Computed values

Fddd TiSi2(111) on P42/mnm Bi2MgO6(100) was studied in r2SCAN+rVV10 with HSE06 band edges (remark: this method failed a lab check: a barrier's change between two metals on one substrate), where its Schottky barrier to the conduction band equals -1.08 eV and its Schottky barrier to the valence band equals 2.15 eV.

UOAt in P4/nmm was studied in r2SCAN+rVV10, where its average net Bader charge per U atom equals 2.01 e, its average net Bader charge per O atom equals -1.37 e and its average net Bader charge per At atom equals -0.65 e.